Computed values

Task: estimate the r2SCAN+rVV10 result for the SnO2(100)/ScVO4(110) interface, fit 2.
Answer: separation work 1.95 J m⁻², shortest interatomic distance across the interface 2.01 Å and interface dipole Δ 0.752 eV